Calculated properties

- TaNb2Si2 in P4/mbm, #127: DFT (r2SCAN) mean atoms-in-molecules (AIM) charge on Ta 0.62 e, mean atoms-in-molecules (AIM) charge on Nb 0.83 e, mean atoms-in-molecules (AIM) charge on Si -1.14 e
- Y2ScGe2 in Immm, #71: DFT (r2SCAN) mean atoms-in-molecules (AIM) charge on Y 1.47 e, mean atoms-in-molecules (AIM) charge on Sc 1.00 e, mean atoms-in-molecules (AIM) charge on Ge -1.97 e
- Ni6ZnAl5 in Cmmm: DFT (r2SCAN) mean atoms-in-molecules (AIM) charge on Ni -1.59 e, mean atoms-in-molecules (AIM) charge on Zn 0.16 e, mean atoms-in-molecules (AIM) charge on Al 1.88 e
- C10H18N8O14U in P-1, #2: r2SCAN+rVV10 mean atoms-in-molecules (AIM) charge on U 3.06 e, mean atoms-in-molecules (AIM) charge on C 0.50 e, mean atoms-in-molecules (AIM) charge on O -0.61 e, mean atoms-in-molecules (AIM) charge on N -0.23 e, mean atoms-in-molecules (AIM) charge on H 0.12 e
- Hf3Cu in P4/mmm: DFT (r2SCAN) mean atoms-in-molecules (AIM) charge on Hf 0.42 e, mean atoms-in-molecules (AIM) charge on Cu -1.25 e
- RbHg2 in Imma, #74: DFT (r2SCAN) mean atoms-in-molecules (AIM) charge on Rb 0.73 e, mean atoms-in-molecules (AIM) charge on Hg -0.37 e
- HfZrRhPd in F-43m, #216: DFT (r2SCAN) mean atoms-in-molecules (AIM) charge on Hf 1.57 e, mean atoms-in-molecules (AIM) charge on Zr 1.58 e, mean atoms-in-molecules (AIM) charge on Rh -1.74 e, mean atoms-in-molecules (AIM) charge on Pd -1.42 e
- Ca2Cu(PO4)2 in P-1: r2SCAN+U mean atoms-in-molecules (AIM) charge on Ca 1.67 e, mean atoms-in-molecules (AIM) charge on Cu 1.28 e, mean atoms-in-molecules (AIM) charge on P 3.87 e, mean atoms-in-molecules (AIM) charge on O -1.54 e
- Ni(VO)2(PO4)2 in P2_1/c, #14: r2SCAN+U mean atoms-in-molecules (AIM) charge on Ni 1.42 e, mean atoms-in-molecules (AIM) charge on V 2.24 e, mean atoms-in-molecules (AIM) charge on P 3.90 e, mean atoms-in-molecules (AIM) charge on O -1.37 e
- Ni4InSb in Cmcm: DFT (r2SCAN) mean atoms-in-molecules (AIM) charge on Ni -0.20 e, mean atoms-in-molecules (AIM) charge on In 0.45 e, mean atoms-in-molecules (AIM) charge on Sb 0.33 e
- TmRh4B4 in P42/nmc: DFT (r2SCAN) mean atoms-in-molecules (AIM) charge on Tm 1.81 e, mean atoms-in-molecules (AIM) charge on Rh -0.35 e, mean atoms-in-molecules (AIM) charge on B -0.11 e
- Co2AuAl3 in P4/mmm, #123: DFT (r2SCAN) mean atoms-in-molecules (AIM) charge on Co -1.99 e, mean atoms-in-molecules (AIM) charge on Au -1.62 e, mean atoms-in-molecules (AIM) charge on Al 1.87 e
- Pb(HF2)F3 in C2/c, #15: r2SCAN+rVV10 mean atoms-in-molecules (AIM) charge on Pb 2.51 e, mean atoms-in-molecules (AIM) charge on H 0.74 e, mean atoms-in-molecules (AIM) charge on F -0.65 e
- LaRh6SiAs3 in P-6m2, #187: DFT (r2SCAN) mean atoms-in-molecules (AIM) charge on La 1.58 e, mean atoms-in-molecules (AIM) charge on Rh -0.32 e, mean atoms-in-molecules (AIM) charge on Si 0.83 e, mean atoms-in-molecules (AIM) charge on As -0.16 e
- NiSe2O5 in Pbcn: r2SCAN+U mean atoms-in-molecules (AIM) charge on Ni 1.42 e, mean atoms-in-molecules (AIM) charge on Se 2.10 e, mean atoms-in-molecules (AIM) charge on O -1.13 e
- NaAgSnCl6 in P-31c: r2SCAN+rVV10 mean atoms-in-molecules (AIM) charge on Na 0.88 e, mean atoms-in-molecules (AIM) charge on Ag 0.69 e, mean atoms-in-molecules (AIM) charge on Sn 2.12 e, mean atoms-in-molecules (AIM) charge on Cl -0.61 e